Simulation summary

formula  symmetry  case  functional  result
hcp La  P63/mmc  -2.25% biaxial strain in the (10-10) plane, other dimensions held  DFT (r2SCAN)  mean distance to the nearest neighbour 3.654 Å; shortest distance from La to its first shell of neighbours 3.654 Å; longest distance from La to its first shell of neighbours 3.796 Å
hafnium niobium selenide HfNbSe4  P2/m, No. 10  two-dimensional structure, N = 3 layers  PBE+D3(BJ)  mean distance to the nearest neighbour 2.618 Å; height between the outermost atoms 15.46 Å; mean spacing of the layers 6.078 Å
wurtzite MgO  P63mc  (11-20) surface, 5.0 Å film  DFT (r2SCAN)  mean distance to the nearest neighbour 1.918 Å; distance between the film's outermost nuclei 3.228 Å; shortest distance between two atoms 1.900 Å
NaCl-type ZrB  Fm-3m  on the lattice of ZrC  DFT (PBEsol)  mean distance to the nearest neighbour 2.336 Å; mean distance from the B site to its 6 nearest neighbours 2.336 Å
vanadium hydride VH2  Fm-3m, No. 225  at the lattice parameters of NbH2  DFT (PBEsol)  mean distance to the nearest neighbour 1.956 Å; mean distance from the V site to its 8 nearest neighbours 1.956 Å
Al2InP2As  I-4m2, No. 119  at the lattice parameters of InAl2P2Sb  DFT (PBEsol)  mean distance to the nearest neighbour 2.492 Å; mean distance from the As site to its 4 nearest neighbours 2.526 Å
ScAl3 intermetallic  Pm-3m, No. 221  at the lattice parameters of RhAl3  DFT (PBEsol)  mean distance to the nearest neighbour 2.717 Å; mean distance from the Sc site to its 12 nearest neighbours 2.717 Å
delafossite RhCuO2  R-3m, No. 166  +1.6% biaxial (0001) strain at constant perpendicular cell length  DFT (r2SCAN)  mean distance to the nearest neighbour 1.901 Å; shortest distance from Rh to its first shell of neighbours 2.070 Å; longest distance from Rh to its first shell of neighbours 2.070 Å
NiAl7  I4/mmm  +3.6% biaxial strain in the (001) plane, other dimensions held  DFT (PBEsol)  mean distance to the nearest neighbour 2.747 Å; shortest distance from Ni to its first shell of neighbours 2.705 Å; longest distance from Ni to its first shell of neighbours 2.872 Å
Al3Ag intermetallic  -  thin (111)-oriented layer, around 9 angstroms thick, outermost silver swapped out for indium  DFT (PBEsol)  mean distance to the nearest neighbour 2.835 Å; height between the outermost atoms 9.092 Å; distance from a replaced site to the nearest atom of the rest of the film 3.044 Å
fluorite-type NbH2  Fm-3m, No. 225  uniaxial ε_[001] = +2.4%, ε⊥ = 0  DFT (PBEsol)  mean distance to the nearest neighbour 1.972 Å; shortest distance from Nb to its first shell of neighbours 1.972 Å; longest distance from Nb to its first shell of neighbours 1.972 Å
WSiC2  P-4m2  on the lattice of TiSiC2  DFT (PBEsol)  mean distance to the nearest neighbour 1.932 Å; mean distance from the W site to its 4 nearest neighbours 2.020 Å